{"compound": "Ca2O2BrCl2", "space_group": "C2/m", "method": "vdW-DF3-opt2", "volume of the unit cell [Å³]": 294.5, "number of atoms in the cell": 14}
{"compound": "Hf2NbIn", "space_group": "P4/mmm", "method": "r2SCAN", "volume of the unit cell [Å³]": 83.56, "number of formula units Z": 1}
{"compound": "Ag3Pt", "space_group": "I4/mmm", "method": "LDA", "volume of the unit cell [Å³]": 125.2, "number of formula units Z": 2, "volume per atom [Å³]": 15.65}
{"compound": "NbMoCu2Al4", "space_group": "P-4m2", "method": "PBEsol", "remark": "doubtful: it relaxed to a cell whose proportions differ from the given one's by over 8%", "unit cell volume [Å³]": 115.5, "number of atoms in the cell": 8, "volume per atom [Å³]": 14.44}